Simulation summary

[r²SCAN+U] Li2TlCrF8 (#65): paramagnetic Curie–Weiss temperature = -0.82 K
[r²SCAN+U] KWF6 (#2): paramagnetic Curie–Weiss temperature = -0.52 K
[r²SCAN+U+rVV10] hexagonal caesium copper trichloride (#178): paramagnetic Curie–Weiss temperature = 13 K; vs measured: Curie-Weiss temperature 3 K (single crystal)
[r²SCAN+U+rVV10] VF3·2H2O (#14): paramagnetic Curie–Weiss temperature = -13 K
[r²SCAN+U] Mg2ZnNiO4 (P2/m): paramagnetic Curie–Weiss temperature = 0.35 K
[r²SCAN+U] YCr(BO3)2 (#148): paramagnetic Curie–Weiss temperature = 11 K
[r²SCAN+U+rVV10] V2Br5Cl (P1): paramagnetic Curie–Weiss temperature = -135 K
[r²SCAN+U] K2NaCrO4 (#82): paramagnetic Curie–Weiss temperature = -4.2 K
[r2SCAN meta-GGA] Y8Zn2S (#12): paramagnetic Curie–Weiss temperature = 158 K
[r²SCAN+U] elpasolite K2NaFeF6: paramagnetic Curie–Weiss temperature = -4.9 K
[r2SCAN meta-GGA] La2CoSi (#38): paramagnetic Curie–Weiss temperature = 76 K
[r2SCAN meta-GGA] dichromium trisulfide (#2): paramagnetic Curie–Weiss temperature = -57 K; vs measured: Cr2S3 (rhombohedral, R-3): Curie-Weiss temperature -585 K (from paramagnetic range above 300 K)
[r2SCAN meta-GGA] LaCo2Ga2 (P4/nmm): paramagnetic Curie–Weiss temperature = -346 K
[r2SCAN meta-GGA] Ti2PdCu (#47): paramagnetic Curie–Weiss temperature = 295 K
[r²SCAN+U] Cs2Co3ScF12 (P-1): paramagnetic Curie–Weiss temperature = -160 K
[r2SCAN meta-GGA] V2PtGa (#123) (remark: The state that began with all its spins parallel has moments of quite other sizes, and lies 114 meV per spin above this order in r2SCAN, which is far less than in the model. So its spins don't follow the model, and none of these values can be relied on): paramagnetic Curie–Weiss temperature = -1110 K
[r²SCAN+U+rVV10] Cs2CaMnI6 (P-3m1): paramagnetic Curie–Weiss temperature = -9.0 K
[r²SCAN+U+rVV10] NiMnCl4 (#10): paramagnetic Curie–Weiss temperature = -3.5 K
[r²SCAN+U] K2NiZr2F12·6H2O (#14): paramagnetic Curie–Weiss temperature = -0.34 K
[r²SCAN+U+rVV10] NaTl2TiBr6 (#2): paramagnetic Curie–Weiss temperature = -1.0 K
[r²SCAN+U+rVV10] CsAg2CrCl8 (#2): paramagnetic Curie–Weiss temperature = -23 K
[r²SCAN+U] Ca2VWO6 (#87): paramagnetic Curie–Weiss temperature = 18 K
[r²SCAN+U] FrVMo2O8 (#164): paramagnetic Curie–Weiss temperature = -13 K
[r2SCAN meta-GGA] kullerudite (nickel diselenide): paramagnetic Curie–Weiss temperature = -561 K
[r2SCAN meta-GGA] Na3Sc2TiS6 (#12): paramagnetic Curie–Weiss temperature = -7.4 K
[r²SCAN+U] barium manganese carbonate (#148): paramagnetic Curie–Weiss temperature = -46 K
[r2SCAN meta-GGA] Cr2TiO4 (I41/amd): paramagnetic Curie–Weiss temperature = -748 K
[r²SCAN+rVV10] Gd(OH)2I (#11): paramagnetic Curie–Weiss temperature = -2.3 K
[r2SCAN meta-GGA] Ca2YRuO6 (#14): paramagnetic Curie–Weiss temperature = -148 K
[r2SCAN meta-GGA] gadolinium orthovanadate (#125): paramagnetic Curie–Weiss temperature = -3.9 K
[r2SCAN meta-GGA] CaLaFeVO6 (#7): paramagnetic Curie–Weiss temperature = -104 K
[r²SCAN+U] Fr2LiMoF6 (#225): paramagnetic Curie–Weiss temperature = -1.5 K